AsBi₂P₅S₁₂ (space group Pm) by LDA (remark: doubtful: it includes the strain energy of another functional's geometry) → energy relative to the composition-weighted average of BiAs₃S₆ and BiP₃S₆ in their P21/m forms 2.107 meV atom⁻¹